| compound | space group | system | theory | surface energy per unit area [J m⁻²] |
|---|---|---|---|---|
| In4Ga3P3Se6 | F222 | (110) surface | r2SCAN+rVV10 | 0.59 |